{"compound": "triclinic C₁₂H₈Hg₂I₄N₆", "space_group": "P1̄", "method": "r²SCAN+rVV10", "average Bader charge of Hg [e]": 0.58, "average Bader charge of C [e]": 0.36, "average Bader charge of N [e]": -0.84, "average Bader charge of H [e]": 0.10, "average Bader charge of I [e]": -0.31}
{"compound": "NiB2S4O16", "space_group": "C2/c", "method": "r²SCAN+U", "average Bader charge of Ni [e]": 1.53, "average Bader charge of B [e]": 2.46, "average Bader charge of S [e]": 4.09, "average Bader charge of O [e]": -1.43}
{"compound": "rhombohedral V-Mo-Co compound V₂MoCo₉", "space_group": "R3m", "method": "r2SCAN", "average Bader charge of V [e]": 1.12, "average Bader charge of Mo [e]": 0.69, "average Bader charge of Co [e]": -0.33}
{"compound": "monoclinic HK₂NO₇S₂", "space_group": "P2₁/c", "method": "r2SCAN", "average Bader charge of K [e]": 0.91, "average Bader charge of N [e]": -0.67, "average Bader charge of H [e]": 0.46, "average Bader charge of S [e]": 3.88, "average Bader charge of O [e]": -1.34}
{"compound": "ZrIr", "space_group": "Cmcm", "method": "r2SCAN", "average Bader charge of Zr [e]": 1.76, "average Bader charge of Ir [e]": -1.76}
{"compound": "triclinic Ca-Au-Zn compound CaAu₆Zn₃", "space_group": "P1", "method": "r2SCAN", "average Bader charge of Ca [e]": 1.48, "average Bader charge of Au [e]": -0.49, "average Bader charge of Zn [e]": 0.48}
{"compound": "monoclinic K₂TlCrBr₆ (potassium thallium chromium bromide)", "space_group": "P2₁/c", "method": "r²SCAN+U+rVV10", "average Bader charge of K [e]": 0.86, "average Bader charge of Tl [e]": 0.68, "average Bader charge of Cr [e]": 1.50, "average Bader charge of Br [e]": -0.65}
{"compound": "Rb2Tl2SnBr6", "space_group": "C2/m", "method": "r²SCAN+rVV10", "average Bader charge of Rb [e]": 0.84, "average Bader charge of Tl [e]": 0.67, "average Bader charge of Sn [e]": 1.19, "average Bader charge of Br [e]": -0.70}
{"compound": "PSe", "space_group": "C2/m", "method": "r²SCAN+rVV10", "average Bader charge of P [e]": 0.26, "average Bader charge of Se [e]": -0.26}
{"compound": "rhombohedral GaC₃NH₁₂", "space_group": "R3m", "method": "r²SCAN+rVV10", "average Bader charge of N [e]": -1.14, "average Bader charge of H [e]": -0.07, "average Bader charge of Ga [e]": 1.17, "average Bader charge of C [e]": 0.28}
{"compound": "rhombohedral Fe₁₇Gd₂", "space_group": "R3̄m", "method": "r2SCAN", "average Bader charge of Gd [e]": 1.46, "average Bader charge of Fe [e]": -0.17}
{"compound": "LaPd2In3", "space_group": "P6/mmm", "method": "r2SCAN", "average Bader charge of La [e]": 1.54, "average Bader charge of Pd [e]": -0.81, "average Bader charge of In [e]": 0.02}
{"compound": "monoclinic Au-Zn-Sn compound Au₂Zn₈Sn", "space_group": "C2/m", "method": "r2SCAN", "average Bader charge of Au [e]": -0.87, "average Bader charge of Zn [e]": 0.17, "average Bader charge of Sn [e]": 0.41}
{"compound": "orthorhombic Hf-Zr-Au-Zn compound HfZrAuZn", "space_group": "Amm2", "method": "r2SCAN", "average Bader charge of Hf [e]": 1.37, "average Bader charge of Zr [e]": 1.31, "average Bader charge of Au [e]": -1.81, "average Bader charge of Zn [e]": -0.87}
{"compound": "In2SnS4", "space_group": "Cmcm", "method": "r2SCAN", "average Bader charge of In [e]": 1.43, "average Bader charge of Sn [e]": 1.15, "average Bader charge of S [e]": -1.00}
{"compound": "Ca3Au2In3", "space_group": "P-62m", "method": "r2SCAN", "average Bader charge of Ca [e]": 1.38, "average Bader charge of Au [e]": -1.38, "average Bader charge of In [e]": -0.46}
{"compound": "orthorhombic Pd₈Au₂Se (palladium gold selenide)", "space_group": "Imm2", "method": "r2SCAN", "average Bader charge of Pd [e]": 0.04, "average Bader charge of Au [e]": -0.20, "average Bader charge of Se [e]": 0.08}
{"compound": "tetragonal La-Pd-Ag-Sn compound La₂PdAg₃Sn₄", "space_group": "P4̄m2", "method": "r2SCAN", "average Bader charge of La [e]": 1.57, "average Bader charge of Pd [e]": -0.82, "average Bader charge of Ag [e]": -0.61, "average Bader charge of Sn [e]": -0.12}
{"compound": "rhombohedral Ba-Ni-Al compound Ba₃Ni₇Al₂", "space_group": "R3̄m", "method": "r2SCAN", "average Bader charge of Ba [e]": 1.09, "average Bader charge of Ni [e]": -0.88, "average Bader charge of Al [e]": 1.46}
{"compound": "tetragonal Ta-W compound Ta₅W", "space_group": "P4/mmm", "method": "r2SCAN", "average Bader charge of Ta [e]": 0.16, "average Bader charge of W [e]": -0.78}
{"compound": "NaLiTeCl6", "space_group": "P-31c", "method": "r²SCAN+rVV10", "average Bader charge of Na [e]": 0.89, "average Bader charge of Li [e]": 0.91, "average Bader charge of Te [e]": 1.86, "average Bader charge of Cl [e]": -0.61}
{"compound": "rhombohedral CsNaHg₂Br₆ (cesium sodium mercury bromide)", "space_group": "R3̄", "method": "r²SCAN+rVV10", "average Bader charge of Cs [e]": 0.88, "average Bader charge of Na [e]": 0.87, "average Bader charge of Hg [e]": 0.78, "average Bader charge of Br [e]": -0.55}
{"compound": "hexagonal AsC₂InZr₄", "space_group": "P6̄m2", "method": "r2SCAN", "average Bader charge of Zr [e]": 1.70, "average Bader charge of In [e]": -0.97, "average Bader charge of C [e]": -2.21, "average Bader charge of As [e]": -1.41}
{"compound": "monoclinic Sr₂AlGe (strontium aluminum germanide)", "space_group": "P2₁/m", "method": "r2SCAN", "average Bader charge of Sr [e]": 1.31, "average Bader charge of Al [e]": -0.39, "average Bader charge of Ge [e]": -2.22}
{"compound": "Zr2Mn4P3", "space_group": "P-62m", "method": "r2SCAN", "average Bader charge of Zr [e]": 1.60, "average Bader charge of Mn [e]": 0.32, "average Bader charge of P [e]": -1.49}
{"compound": "tetragonal Y-Rh-Cu compound Y₃Rh₂Cu", "space_group": "P4/mmm", "method": "r2SCAN", "average Bader charge of Y [e]": 1.59, "average Bader charge of Rh [e]": -1.71, "average Bader charge of Cu [e]": -1.33}
{"compound": "rhombohedral rubidium bromate", "space_group": "R3m", "method": "r2SCAN", "average Bader charge of Rb [e]": 0.89, "average Bader charge of Br [e]": 2.11, "average Bader charge of O [e]": -1.00}
{"compound": "PuVCl6", "space_group": "C2/m", "method": "r²SCAN+U+rVV10", "average Bader charge of Pu [e]": 2.14, "average Bader charge of V [e]": 1.70, "average Bader charge of Cl [e]": -0.64}
{"compound": "tetragonal Y-In-Al compound Y₅In₄Al", "space_group": "P4/mmm", "method": "r2SCAN", "average Bader charge of Y [e]": 1.39, "average Bader charge of In [e]": -1.38, "average Bader charge of Al [e]": -1.40}
{"compound": "orthorhombic La-Zn-Al compound LaZn₂Al", "space_group": "Cmcm", "method": "r2SCAN", "average Bader charge of La [e]": 1.30, "average Bader charge of Zn [e]": -0.60, "average Bader charge of Al [e]": -0.10}
{"compound": "orthorhombic MnCrVO₄ (manganese chromium vanadium oxide)", "space_group": "Imma", "method": "r²SCAN+U", "average Bader charge of Mn [e]": 1.51, "average Bader charge of Cr [e]": 1.85, "average Bader charge of V [e]": 1.94, "average Bader charge of O [e]": -1.32}